{"compound": "IrNi2Mg", "space_group": "No. 65", "method": "r2SCAN meta-GGA", "mean atomic volume [Å³/atom]": 13}